Computed values

DFT (PBEsol) run on LaMnMg2 (space group P4/mmm) finished: unit-cell volume (4 atoms) = 90.41 Å³